* tetragonal Al$_2$Sc$_2$Y$_3$N$_7$ in I4/mmm: PET-OMat-S+D3(BJ) (machine-learned potential) cell volume 338.6 Å³, number of atoms in the cell 28, volume per atom 12.09 Å³
* hexagonal PdUSb in P6$_3$/mmc: r2SCAN unit cell volume (Z = 2) 142.4 Å³
* tetragonal platinum in I4/mmm: MACE-MPA-0 (machine-learned potential) volume of the unit cell (2 atoms) 31.85 Å³, volume per atom 15.93 Å³
* tetragonal PbBaF$_4$ in P4/mmm: PBEsol conventional cell volume 108.9 Å³, number of atoms in the cell 6, volume per atom 18.15 Å³
* AuCu7O4 in P2/m: PBE cell volume V 168.9 Å³, number of formula units Z 1
* monoclinic HgZnCa$_2$As$_2$ in Cm: PET-MAD-S 1.6+D3(BJ) (machine-learned potential) unit cell volume 283.8 Å³, number of atoms in the cell 12
* tetragonal Al$_3$GaPt$_4$ in P4/mmm: MS1 unit cell volume 114.4 Å³, number of formula units Z 1
* cubic Bi$_4$PbCd$_3$Cu$_4$ in P$\bar{4}$3m: LDA volume of the unit cell (12 atoms) 268.1 Å³
* rhombohedral UTlF$_6$ in R$\bar{3}$m: r2SCAN unit cell volume (hexagonal axes, Z = 3) 441.6 Å³, volume per atom 18.40 Å³
* tetragonal TiZrSi in I4/mmm: r2SCAN cell volume V (Z = 4) 210.7 Å³, volume per atom 17.56 Å³
* CuAl2-type iron digermanide: revPBE unit cell volume (Z = 4) 176.0 Å³
* monoclinic Sn$_2$HfS$_4$Se$_2$ in Cm: r2SCAN+rVV10+SOC cell volume V 434.4 Å³, number of atoms in the cell 18
* h-ScN in P63/mmc: PET-MAD-S 1.6 (machine-learned potential) cell volume (4 atoms) 53.27 Å³
* tetragonal Sc$_2$O$_2$Se in I4/mmm: LDA unit cell volume 139.7 Å³, number of formula units Z 2, volume per atom 13.97 Å³
* monoclinic Zn$_2$Ba$_3$Sb$_4$ in C2/m: PBEsol cell volume (18 atoms) 578.8 Å³
* La2CoIr3B4C2 in C222: r2SCAN unit cell volume 306.7 Å³, number of formula units Z 2
* hexagonal magnesium sulfide in P6$_3$mc: PBE conventional cell volume (Z = 8) 369.9 Å³, volume per atom 23.12 Å³
* Ti2TaV3C4 in P-3m1: MACE-MPA-0 (machine-learned potential) unit cell volume 117.6 Å³, number of atoms in the cell 10
* FrCoCl3 in P63/mmc: r2SCAN+U+rVV10 volume of the unit cell 273.1 Å³, number of atoms in the cell 10
* CaC2-type lutetium dicarbide in I4/mmm: PBE volume of the unit cell (Z = 2) 77.04 Å³
* CrAu7Bi in Cm: r2SCAN cell volume V 340.4 Å³, number of atoms in the cell 18
* orthorhombic gallium in Cmcm: rVV10 unit-cell volume (4 atoms) 80.48 Å³, volume per atom 20.12 Å³
* rhombohedral BiSb$_3$Te$_6$ in R$\bar{3}$m: r2SCAN+rVV10 unit cell volume (hexagonal axes) 2006 Å³, number of atoms in the cell 60, volume per atom 33.43 Å³
* hexagonal Pb$_2$Ta$_2$Sc$_3$B$_8$ in P$\bar{6}$m2: r2SCAN conventional cell volume (Z = 1) 188.8 Å³
* Ga2AlN3 in I-4m2: r2SCAN+rVV10 unit cell volume 131.9 Å³, number of formula units Z 2
* W2TiSe6 in P-6m2: rVV10 unit cell volume (9 atoms) 201.4 Å³
* monoclinic cadmium tetraphosphide in P2$_1$/c: PBEsol unit-cell volume 200.7 Å³, number of atoms in the cell 10
* orthorhombic Sc$_2$TeS$_2$ in Immm: HSEsol volume of the unit cell 244.0 Å³, number of formula units Z 2, volume per atom 24.40 Å³
* orthorhombic NbZr$_3$CN$_2$ in Imm2: PET-OMat-S (machine-learned potential) cell volume V 192.6 Å³, number of atoms in the cell 14
* orthorhombic MgBa$_2$Se$_4$ in C222: r2SCAN+rVV10 unit-cell volume 417.9 Å³, number of formula units Z 2
* monoclinic Al$_2$GaSc$_3$N$_6$ in Cm: SCAN unit cell volume (24 atoms) 291.4 Å³, volume per atom 12.14 Å³
* α-manganese(II) sulfide: optB88-vdW unit cell volume (Z = 4) 135.4 Å³